DFT results

| compound | space group | system | functional | mean lattice thermal conductivity with one isotope of each element at 300 K by the Boltzmann equation in r2SCAN [W/(m K)] | share of the heat-carrying phonons' scattering that is by four-phonon collisions at 300 K by the Boltzmann equation in r2SCAN [%] | free path beyond which half of the heat is carried at 300 K by the Boltzmann equation in r2SCAN [nm] |
|---|---|---|---|---|---|---|
| Al6As4O15 | P-1 | temperature: 300 | r2SCAN | 12.68 | 3.9 | 111.1 |